First-principles data

compound; space group; functional; result
AgScSe2; P2_12_12_1, no. 19; hybrid DFT (HSE06); "cell volume V 358.9 Å³; number of atoms in the cell 16"
CNbSiZr; P6_3mc, no. 186; HSEsol+SOC; unit-cell volume (Z = 2) 115.6 Å³
Mo2PdSi3; Amm2, no. 38; r2SCAN+SOC; unit cell volume (Z = 2) 168.1 Å³
GeHfO6Zr; P3m1, no. 156; MACE-MPA-0 (machine-learned potential); "unit cell volume 94.94 Å³; number of formula units Z 1"
Ca5CuO6; C2/m, no. 12; DFT (r2SCAN); "volume of the conventional unit cell 313.9 Å³; number of atoms in the cell 24"
AlBiPtSe4; C2/m, no. 12; r2SCAN+rVV10; "cell volume V 730.2 Å³; number of atoms in the cell 28; volume per atom 26.08 Å³"
C2SiTi; P-4m2, no. 115; DFT (r2SCAN); "conventional cell volume 93.74 Å³; number of formula units Z 2"
Ba8ZnGa2; C2/m; DFT (r2SCAN); unit cell volume (Z = 2) 954.3 Å³
Pt2ScSrZn; F222, no. 22; DFT (PBEsol); "unit-cell volume 413.5 Å³; number of formula units Z 4; volume per atom 20.67 Å³"
NiAs-type SnCu; P63/mmc; DFT (PBEsol); conventional cell volume (Z = 2) 73.28 Å³
ordered Hf0.4Ti0.6N; I4/mmm, no. 139; SevenNet-0 (machine-learned potential); cell volume V (20 atoms) 210.8 Å³
AuCaScTe3; P2_1/m, no. 11; r2SCAN+rVV10; conventional cell volume (12 atoms) 327.4 Å³